[DFT (r2SCAN)] Pb4HgSeTe4 (I4/mmm): unit cell volume (20 atoms) = 666.5 Å³
[rVV10] TlGaSSe (R3m): conventional cell volume (hexagonal axes, 24 atoms) = 643.8 Å³, volume per atom = 26.83 Å³
[PET-OMat-S (machine-learned potential)] tetragonal CsReO4 (I4_1/amd): unit cell volume (24 atoms) = 555.7 Å³
[DFT-PBEsol] CaGaAlS4 (calcium gallium aluminum sulfide) (Cmcm): cell volume = 626.4 Å³, number of atoms in the cell = 28
[DFT-PBEsol] Ti2Cu2SiP (P4mm): cell volume V = 78.78 Å³, number of atoms in the cell = 6
[HSE06+D3] C30H36Br2N2O4 (P-1): cell volume (Z = 1) = 692.0 Å³
[DFT (r2SCAN)] NbMo2B4 (niobium molybdenum boride) (Immm): volume of the unit cell = 137.6 Å³, number of formula units Z = 2
[DFT (r2SCAN)] K2BaVAs2 (potassium barium vanadium arsenide) (C2/m): volume of the unit cell (Z = 4) = 774.5 Å³
[hybrid DFT (HSE06)] Ca3Si8P14 (P2_1/c): unit-cell volume = 1026 Å³, number of atoms in the cell = 50
[DFT (r2SCAN)] MgNb2S4 (magnesium niobium sulfide) (Pnnm): unit-cell volume = 252.4 Å³, number of atoms in the cell = 14, volume per atom = 18.03 Å³
[DFT-PBEsol] In3GaV4O16 (indium gallium vanadium oxide) (C2): volume of the conventional unit cell = 511.4 Å³, number of formula units Z = 2, volume per atom = 10.65 Å³
[DFT (r2SCAN)] PbMg(CO3)2 (R-3): cell volume V (hexagonal axes, Z = 3) = 348.9 Å³
[r2SCAN+U] La2CoRuO6 (lanthanum cobalt ruthenium oxide) (P2_1/c): unit-cell volume (20 atoms) = 250.4 Å³
[DFT (r2SCAN)] Hf-Zr-Ni compound Hf3Zr2Ni2 (C2/m): unit-cell volume (Z = 2) = 268.5 Å³, volume per atom = 19.18 Å³
[HSE12] W2IrRh (Pmm2): volume of the conventional unit cell (4 atoms) = 58.09 Å³, volume per atom = 14.52 Å³
[DFT-PBEsol] AuInTe2 (I-42d): unit-cell volume = 521.9 Å³, number of atoms in the cell = 16, volume per atom = 32.62 Å³
[PET-OMAD-S (machine-learned potential)] Al6P3As2Sb (P3m1): cell volume V (12 atoms) = 270.3 Å³, volume per atom = 22.52 Å³
[PET-OMAD-S (machine-learned potential)] Ru2GeSb (Pmc2_1): cell volume = 130.5 Å³, number of atoms in the cell = 8
[DFT-PBEsol] Lu5Si3 (lutetium silicide) (P6_3/mcm): unit cell volume (Z = 2) = 347.0 Å³, volume per atom = 21.69 Å³
[DFT-PBE] half-Heusler LiCdP (F-43m): volume of the conventional unit cell = 230.6 Å³, number of formula units Z = 4
[r2SCAN+D3(BJ)] Ge2Sn3S4Se6 (P3m1): cell volume V = 353.4 Å³, number of formula units Z = 1, volume per atom = 23.56 Å³
[DFT (r2SCAN)] Y-Au compound Y7Au3 (P6_3mc): cell volume V (20 atoms) = 564.6 Å³
[DFT (LDA)] Ga4AlP5 (gallium aluminum phosphide) (R3m): cell volume V (hexagonal axes) = 592.2 Å³, number of formula units Z = 3, volume per atom = 19.74 Å³
[PET-OMat-S (machine-learned potential)] Mg-V-Co compound MgVCo2 (P4/mmm): conventional cell volume (4 atoms) = 51.82 Å³